DFT results

Q: What does DFT-r2SCAN give for RhPd14Cu (Amm2)?
A: The net moment is 6.91 μB/formula unit.

Task: estimate the DFT-r2SCAN result for WMoN4 (P1).
Answer: magnetic moment 0.00 μB per formula unit

Q: What does DFT-r2SCAN give for La2NbVO6 (P21/c)?
A: The magnetic moment per formula unit is 2.0 μB.

Task: estimate the DFT-r2SCAN result for Ni3Al2 (I4/mmm).
Answer: net moment 0.00 μB/formula unit

Task: estimate the DFT-PBEsol result for VFe2Be (Fm-3m).
Answer: net moment 0.81 μB per formula unit

Q: What does r2SCAN+rVV10 give for Ba2PBr (R-3m)?
A: The magnetic moment is 0.00 μB per formula unit.

Q: What does DFT-r2SCAN give for Zr2S3 (C2/m)?
A: The net moment per formula unit is 0.00 μB.

Task: estimate the TPSS result for V3S4 (C2/m) (remark: other calculations of this phase find no net moment).
Answer: net moment 1.95 μB per formula unit

Task: estimate the PBE0 result for CdV2P4O14 (P-1).
Answer: net moment per formula unit 4.00 μB

Q: What does r2SCAN+U give for CsNp(AsO4)2 (P-3)?
A: The net moment is 2.00 μB/formula unit.

Q: What does DFT-PBEsol give for LiTiFePt (F-43m) (remark: another spin order may be lower)?
A: The magnetic moment per formula unit is 0.62 μB.

Task: estimate the r2SCAN+rVV10 result for Li2YSi2 (I4/mmm).
Answer: net magnetic moment 0.00 μB per formula unit

Task: estimate the DFT-r2SCAN result for Y8Si (P4/mmm).
Answer: magnetic moment 0.00 μB/formula unit

Task: estimate the DFT-r2SCAN result for Gd2Au3In5 (Cmc21) (remark: the magnetic order is undecided).
Answer: magnetic moment 0.11 μB per formula unit

Q: What does DFT-r2SCAN give for CePdCd (P-62m)?
A: The magnetic moment is 1.17 μB/formula unit.

Task: estimate the DFT-r2SCAN result for SrMnAsH (P4/nmm).
Answer: total magnetic moment per formula unit 0.00 μB

Q: What does DFT-r2SCAN give for Zr5Fe2 (C2/c)?
A: The total spin moment per formula unit is 0.00 μB.

Task: estimate the r2SCAN+rVV10 result for K2ZrS3 (C2/c).
Answer: magnetic moment 0.00 μB per formula unit

Q: What does optPBE-vdW give for MoInOCl4 (C2) (remark: another spin order may be lower)?
A: The net magnetic moment is 1.00 μB per formula unit.

Q: What does DFT-r2SCAN give for Sc2S3 (Fddd)?
A: The total spin moment is 0.00 μB per formula unit.

Task: estimate the DFT-r2SCAN result for Ta2W3Si10 (I4/mmm).
Answer: magnetic moment 0.00 μB per formula unit

Task: estimate the r2SCAN+rVV10 result for TiFeCo3Au (R3m) (remark: doubtful; another spin order may be lower).
Answer: magnetic moment per formula unit 6.66 μB

Q: What does DFT-PBEsol give for WC-type MoN (P-6m2)?
A: The net moment is 0.00 μB per formula unit.

Task: estimate the PBEsol+SOC result for NiCl3 (R-3c).
Answer: net moment per formula unit 0.74 μB